Computed values

Formula	Symmetry	System	Functional	Remark	Result
intermetallic WRh7	Fm-3m, No. 225	-	PBEsol	-	minimum optical phonon frequency ω_min at the Γ point (imaginary modes negative) 95.99 cm⁻¹; electron-phonon interaction constant lambda 0.319; electron MFP at 300 K 7.988 nm
HfZr2GeO8	P-42m	-	r2SCAN	-	minimum optical phonon frequency ω_min at the Γ point (imaginary modes negative) 120.4 cm⁻¹; one-third of the trace of the high-frequency dielectric tensor 4.754; zero-frequency electronic refractive index (directional average) 2.180; optical anisotropy Δn (ne − no) -0.009
Ag3Cd	Pm-3m	-	PBEsol	-	minimum optical phonon frequency ω_min at the Γ point (imaginary modes negative) 106.9 cm⁻¹
BiSbAlS4Cl	Cm, No. 8	with the lattice vectors of BiSbAlS4Br	r2SCAN+D3(BJ)	-	minimum optical phonon frequency ω_min at the Γ point (imaginary modes negative) 47.29 cm⁻¹
rubidium zinc phosphide (RbZnP)	P63/mmc, No. 194	-	PET-OMat-S+D3(BJ) (machine-learned potential)	-	minimum optical phonon frequency ω_min at the Γ point (imaginary modes negative) 52.68 cm⁻¹
Zn2GaAl	C2/m	-	MACE-MPA-0 (machine-learned potential)	doubtful: it relaxed to a cell whose proportions differ from the given one's by over 8%	minimum optical phonon frequency ω_min at the Γ point (imaginary modes negative) 56.36 cm⁻¹
intermetallic FePdPt2	P4/mmm, No. 123	+0.75% uniaxial deformation along [110]	PBEsol	-	minimum optical phonon frequency ω_min at the Γ point (imaginary modes negative) 105.8 cm⁻¹
zirconium nitride (Zr3N2)	R-3m, No. 166	at 4.5 GPa	r2SCAN	-	minimum optical phonon frequency ω_min at the Γ point (imaginary modes negative) 101.3 cm⁻¹
zirconium tungsten silicide (Zr2WSi6)	C222, No. 21	-	SevenNet-0 (machine-learned potential)	-	minimum optical phonon frequency ω_min at the Γ point (imaginary modes negative) 83.03 cm⁻¹
omega-Nb	P6/mmm, No. 191	+1.5% uniaxial deformation along [1-100]	EAM (force field)	-	minimum optical phonon frequency ω_min at the Γ point (imaginary modes negative) -175.9 cm⁻¹
delafossite CuGaO2	R-3m	+1% biaxial strain in the (10-10) plane, other dimensions held	LDA	-	minimum optical phonon frequency ω_min at the Γ point (imaginary modes negative) 124.2 cm⁻¹
francium indium telluride (FrInTe2)	P63/mmc, No. 194	-	PBEsol	-	minimum optical phonon frequency ω_min at the Γ point (imaginary modes negative) 23.50 cm⁻¹
VTiCN	R3m, No. 160	at 7.5 GPa	PBEsol	-	minimum optical phonon frequency ω_min at the Γ point (imaginary modes negative) 211.8 cm⁻¹
Rh2InSn3	Fmm2	-	r2SCAN	-	minimum optical phonon frequency ω_min at the Γ point (imaginary modes negative) 83.53 cm⁻¹
SrCa2Ga4	Immm	-	PET-OMAD-S (machine-learned potential)	-	minimum optical phonon frequency ω_min at the Γ point (imaginary modes negative) 68.08 cm⁻¹
zirconium tungsten molybdenum silicide (ZrWMo2Si8)	P4/mmm, No. 123	-	HISS	-	minimum optical phonon frequency ω_min at the Γ point (imaginary modes negative) 107.9 cm⁻¹